{"compound": "ordered Cd0.75Hg0.25S", "space_group": "P-43m", "method": "Stillinger-Weber (force field)", "cell volume [Å³]": 199.3, "number of atoms in the cell": 8}
{"compound": "iron pyrite (FeS2)", "method": "PET-MAD-S 1.6 (machine-learned potential)", "cell volume (Z = 4) [Å³]": 157.5, "volume per atom [Å³]": 13.13}
{"compound": "AlGaP2", "space_group": "P-4m2", "method": "PET-OMat-S (machine-learned potential)", "cell volume [Å³]": 250.5, "number of formula units Z": 3}
{"compound": "N16Re3Sc6Ta5", "space_group": "Amm2", "method": "PBEsol", "cell volume [Å³]": 644.4, "number of formula units Z": 2, "volume per atom [Å³]": 10.74}
{"compound": "Mo4CoGaSe8", "space_group": "F-43m", "method": "r2SCAN", "cell volume (Z = 4) [Å³]": 1136}
{"compound": "Li2MgPb", "space_group": "Fm-3m", "method": "PBE", "cell volume [Å³]": 317.9, "number of atoms in the cell": 16, "volume per atom [Å³]": 19.87}
{"compound": "Ni3PdZr4", "space_group": "Pmm2", "method": "r2SCAN", "cell volume [Å³]": 137.7, "number of formula units Z": 1}
{"compound": "As2BaP", "space_group": "C2/m", "method": "PBEsol", "cell volume (Z = 4) [Å³]": 414.3}
{"compound": "anatase hafnium oxide", "method": "SCAN", "cell volume (Z = 4) [Å³]": 163.9}
{"compound": "ordered Sn0.5Ge0.5Te", "space_group": "Pm", "method": "PBEsol", "cell volume (4 atoms) [Å³]": 116.3}
{"compound": "zinc-blende boron phosphide", "method": "PBE0", "cell volume (8 atoms) [Å³]": 92.19}
{"compound": "Ag2Pt4S3Se3", "space_group": "P3m1", "method": "r2SCAN", "cell volume [Å³]": 237.0, "number of formula units Z": 1}
{"compound": "O6TeW", "space_group": "Pmma", "method": "MACE-MPA-0 (machine-learned potential)", "cell volume (16 atoms) [Å³]": 227.9, "volume per atom [Å³]": 14.24}
{"compound": "Si2TaV", "space_group": "R-3m", "method": "PBEsol", "cell volume (hexagonal axes) [Å³]": 183.9, "number of formula units Z": 3}
{"compound": "Cr3Rh5", "space_group": "Cmmm", "method": "r2SCAN", "cell volume [Å³]": 217.4, "number of formula units Z": 2}
{"compound": "zinc metatitanate", "space_group": "C2/m", "method": "rigid-ion Morse (force field)", "cell volume [Å³]": 228.5, "number of formula units Z": 4, "volume per atom [Å³]": 11.43}